Computed values

At the r²SCAN level, a helium interstitial defect in Mg2Rh (space group I4/mmm, No. 139) (remark: in a cell of 15 atoms) shows a binding energy of one added He atom of -2.23 eV and a volume that one added He atom takes up of 18.2 Å³.
According to r²SCAN, a helium interstitial defect in Hf(CN2)2 (space group C2/c, No. 15) (remark: in a cell of 14 atoms) has a binding energy of one added He atom of -0.01 eV and a volume that one added He atom takes up of 3.9 Å³.